Crystal	Space group	Case	Theory	Remark	Result
triclinic Zr$_4$Li$_3$F$_{19}$	P-1	-	DFT (r2SCAN)	-	electrons per atom (filled shells, Zr 4d) 1.5; band centre from the valence band top (filled shells, Zr 4d) -2.81 eV; electrons per atom (filled shells, F 2p) 5.6; band centre from the valence band top (filled shells, F 2p) -1.64 eV
anti-Ruddlesden-Popper Ca4Sb2O	I4/mmm	C on Sb's site	r2SCAN+rVV10 with HSE06 band edges	-	zero phonon line (electron capture at charge 0) 1.08 eV; relaxation energy (electron capture at charge 0) 0.38 eV; mean phonon energy (electron capture at charge 0) 29 meV; lower bound on the Huang Rhys factor (electron capture at charge 0) 13.1; classical barrier to nonradiative capture (electron capture at charge 0) 0.32 eV; emission peak if radiative (electron capture at charge 0) 0.70 eV
Cu3Ni3S8	R-3m	-	DFT (r2SCAN)	-	resistivity times mean free path along worst axis 25.4 ×10⁻¹⁶ Ω m²; spin polarisation of current 49 %
NH4BF4	Pnma	-	r2SCAN+rVV10	-	electrons per atom (filled shells, N 2p) 4.2; band centre from the valence band top (filled shells, N 2p) -4.64 eV; electrons per atom (filled shells, H 1s) 0.4; band centre from the valence band top (filled shells, H 1s) -4.88 eV; electrons per atom (filled shells, B 2p) 0.8; band centre from the valence band top (filled shells, B 2p) -3.87 eV
tetragonal Tc$_2$LaNaO$_8$	I-4	-	DFT (r2SCAN)	-	nearest neighbours (Tc–O) 1.77 Å; nearest neighbours (La–O) 2.49 Å; nearest neighbours (Na–O) 2.52 Å
rhombohedral CdCl$_2$(0001)/rhombohedral GeTe(11-20) stack	-	-	r2SCAN+rVV10 with HSE06 band edges	-	valence offset (film less substrate) -4.13 eV
AlGaSb (Al fraction 0.0625)/InAsSb (Sb fraction 0.0625) heterojunction on GaSb(001)	-	-	HSE06 + spin-orbit coupling	-	electron barrier from the first layer into the second -0.908 eV; hole barrier from the first layer into the second 0.477 eV; calculated first layer's gap 0.640 eV; calculated second layer's gap 0.208 eV
orthorhombic AlZr$_2$Ge$_3$	Amm2	-	DFT (r2SCAN)	-	plasma frequency 3.50 eV; rms Fermi velocity 5.78 ×10⁵ m/s; resistivity times mean free path 24.9 ×10⁻¹⁶ Ω m²; lowest plasma frequency 2.64 eV; highest plasma frequency 4.53 eV; resistivity times mean free path along best axis 16.1 ×10⁻¹⁶ Ω m²
Sc3HfZn4	P4/mmm	-	DFT (r2SCAN)	-	elastic constant (C11) 126 GPa; elastic constant (C12) 75.6 GPa; elastic constant (C13) 73.3 GPa; elastic constant (C33) 127 GPa; elastic constant (C44) 79.3 GPa; elastic constant (C66) 78.8 GPa
monoclinic WMo$_3$O$_{12}$	Cm	biaxial ε$_∥$ = +3%, (001) plane	GW (G0W0 from HSE06)	-	calculated smallest direct gap 4.090 eV
orthorhombic Ni$_2$SbTe	Pbcm	-	DFT (r2SCAN)	-	resistivity times mean free path along worst axis 16.0 ×10⁻¹⁶ Ω m²
monoclinic V$_2$Sr$_2$O$_7$	C2/m	Cl substitutional on O, 2c site at fractional coordinates (0, 0, 0.5), growth optimized for forming this defect	r2SCAN with HSE06 band edges	further charges may be stable	formation energy with Fermi level at valence band top (charge +1) -0.78 eV; formation energy with Fermi level at valence band top (charge 0) 2.83 eV